DFT results

| Formula | Space group | Theory | Phonon entropy at 50 K [J/(mol K)] | Phonon entropy at 100 K [J/(mol K)] | Phonon entropy at 200 K [J/(mol K)] | Phonon entropy at 298 K [J/(mol K)] | Phonon entropy at 600 K [J/(mol K)] | Phonon entropy at 1000 K [J/(mol K)] |
|---|---|---|---|---|---|---|---|---|
| Ru-1212 (Sr2GdCu2RuO8) | P4/mbm, tetragonal | r2SCAN meta-GGA | 22 | 88 | 220 | 326 | 546 | 718 |